Simulation summary

CrGeTe$_2$ in P4/mmm, tetragonal by r²SCAN+rVV10 -> largest atomic magnetic moment 3.87 Bohr magnetons, saturation magnetic polarisation J$_s$ 0.48 T, absolute value of the spin polarization at E$_F$ 100 %, energy advantage of parallel spin alignment over the best alternative arrangement 38 meV per magnetic atom
GaN: GaN with 1 C and 1 O added, and 1 N removed, in charge state +2, structure 13cebb by PBEsol -> energy difference ΔE with respect to the starting configuration 2.03 eV